First-principles data

We ran r²SCAN+rVV10 on Cl6MgRa2 [P21/c, #14] and found that its phonon cutoff frequency is 346 cm^-1, its highest zone-center longitudinal optical phonon frequency is 346 cm^-1, its phonon band centre is 147 cm^-1, its equivalent Debye temperature for the first phonon frequency moment is 283 K, its largest phonon band gap is 51 cm^-1 and its vibrational energy at 0 K is 27.4 meV per atom.
We ran r²SCAN on BaY2PdO5 [P4/mbm] and found that its phonon cutoff frequency is 713 cm^-1, its phonon band centre is 287 cm^-1, its equivalent Debye temperature for the first phonon frequency moment is 551 K, its largest phonon band gap is 119 cm^-1, its vibrational energy at 0 K is 53.4 meV per atom and its gravimetric heat capacity at constant volume (298 K) is 0.372 kJ/(kg K).
We ran r²SCAN on ScAlO3 [P21/m] and found that its phonon cutoff frequency is 904 cm^-1, its highest zone-center longitudinal optical phonon frequency is 904 cm^-1, its phonon band centre is 438 cm^-1, its equivalent Debye temperature for the first phonon frequency moment is 840 K, its largest phonon band gap is 0 cm^-1 and its vibrational energy at 0 K is 81.4 meV per atom.
When double perovskite IrMgNd2O6 is calculated with r²SCAN, the phonon cutoff frequency is 693 cm^-1, the phonon band centre is 334 cm^-1, the equivalent Debye temperature for the first phonon frequency moment is 640 K, the largest phonon band gap is 36 cm^-1, the vibrational energy at 0 K is 62.0 meV per atom and the gravimetric heat capacity at constant volume (298 K) is 0.327 kJ/(kg K).
We ran r²SCAN on LuAG (Al5Lu3O12) and found that its phonon cutoff frequency is 886 cm^-1, its phonon band centre is 431 cm^-1, its equivalent Debye temperature for the first phonon frequency moment is 827 K, its largest phonon band gap is 41 cm^-1, its vibrational energy at 0 K is 80.2 meV per atom and its gravimetric heat capacity at constant volume (298 K) is 0.407 kJ/(kg K).
We ran r²SCAN on orthorhombic perovskite GaGdO3 and found that its phonon cutoff frequency is 678 cm^-1, its phonon band centre is 330 cm^-1, its equivalent Debye temperature for the first phonon frequency moment is 633 K, its largest phonon band gap is 31 cm^-1, its vibrational energy at 0 K is 61.3 meV per atom and its gravimetric heat capacity at constant volume (298 K) is 0.360 kJ/(kg K).
We ran r²SCAN on AuCa [Cmcm, #63] and found that its phonon cutoff frequency is 195 cm^-1, its phonon band centre is 110 cm^-1, its equivalent Debye temperature for the first phonon frequency moment is 211 K, its largest phonon band gap is 30 cm^-1, its vibrational energy at 0 K is 20.5 meV per atom and its gravimetric heat capacity at constant volume (298 K) is 0.205 kJ/(kg K).
When NiO3Sr [Pm-3m, #221] is calculated with r²SCAN+U (remark: may be too low, without LO-TO splitting), the phonon cutoff frequency is 536 cm^-1.
We ran r²SCAN+U on delafossite CuCoO2 [R-3m] and found that its phonon cutoff frequency is 766 cm^-1, its highest zone-center longitudinal optical phonon frequency is 766 cm^-1, its phonon band centre is 416 cm^-1, its equivalent Debye temperature for the first phonon frequency moment is 797 K, its largest phonon band gap is 41 cm^-1 and its vibrational energy at 0 K is 77.3 meV per atom.
When CoO4Te [P2/m, #10] is calculated with r²SCAN+U+rVV10, the phonon cutoff frequency is 738 cm^-1, the highest zone-center longitudinal optical phonon frequency is 738 cm^-1, the phonon band centre is 385 cm^-1, the equivalent Debye temperature for the first phonon frequency moment is 738 K, the largest phonon band gap is 21 cm^-1 and the vibrational energy at 0 K is 71.5 meV per atom.
We ran r²SCAN+U on CoCrF6 [P-1, #2] and found that its phonon cutoff frequency is 628 cm^-1, its highest zone-center longitudinal optical phonon frequency is 625 cm^-1, its phonon band centre is 313 cm^-1, its equivalent Debye temperature for the first phonon frequency moment is 601 K, its largest phonon band gap is 0 cm^-1 and its vibrational energy at 0 K is 58.3 meV per atom.
We ran r²SCAN+rVV10 on skippenite (Bi2Se2Te) and found that its phonon cutoff frequency is 171 cm^-1, its phonon band centre is 94 cm^-1, its equivalent Debye temperature for the first phonon frequency moment is 180 K, its largest phonon band gap is 0 cm^-1, its vibrational energy at 0 K is 17.4 meV per atom and its gravimetric heat capacity at constant volume (298 K) is 0.174 kJ/(kg K).
When Bi8Te9 [R-3m, #166] is calculated with r²SCAN+rVV10 (remark: may be too low, without LO-TO splitting), the phonon cutoff frequency is 144 cm^-1.
We ran r²SCAN+rVV10 on Se2SmTl [R-3m, #166] and found that its phonon cutoff frequency is 197 cm^-1, its highest zone-center longitudinal optical phonon frequency is 197 cm^-1, its phonon band centre is 100 cm^-1, its equivalent Debye temperature for the first phonon frequency moment is 192 K, its largest phonon band gap is 0 cm^-1 and its vibrational energy at 0 K is 18.6 meV per atom.
We ran r²SCAN on F6MgPdZn [P-31c, #163] and found that its phonon cutoff frequency is 534 cm^-1, its highest zone-center longitudinal optical phonon frequency is 534 cm^-1, its phonon band centre is 276 cm^-1, its equivalent Debye temperature for the first phonon frequency moment is 529 K, its largest phonon band gap is 0 cm^-1 and its vibrational energy at 0 K is 51.3 meV per atom.
When MgO6Ru2 [P-31m, #162] is calculated with r²SCAN, the phonon cutoff frequency is 681 cm^-1, the highest zone-center longitudinal optical phonon frequency is 658 cm^-1, the phonon band centre is 377 cm^-1, the equivalent Debye temperature for the first phonon frequency moment is 724 K, the largest phonon band gap is 24 cm^-1 and the vibrational energy at 0 K is 70.2 meV per atom.